First-principles data

* monoclinic HfO2 (P21/c), Ca on Hf's site next to Lu on Hf's site: HSE06 hybrid DFT (remark: shallow levels aren't counted) q_min (most negative stable charge) -3 e